| Formula | Symmetry | Theory | Remark | Result |
|---|---|---|---|---|
| InLiNa2I4 | I4/mmm | PET-OMat-S (machine-learned potential) | - | conventional cell volume 574.7 Å³; number of formula units Z 2 |
| NiKAsO4 | R-3 | PBE+U | - | conventional cell volume (hexagonal axes) 643.0 Å³; number of atoms in the cell 42; volume per atom 15.31 Å³ |
| Cu2CdSiSeS3 | Cm | r2SCAN | - | conventional cell volume (Z = 2) 317.8 Å³; volume per atom 19.86 Å³ |
| Co4Se4Br3Cl | P1 | rVV10 | doubtful: it relaxed to a cell whose proportions differ from the given one's by over 8% | conventional cell volume 248.9 Å³; number of formula units Z 1 |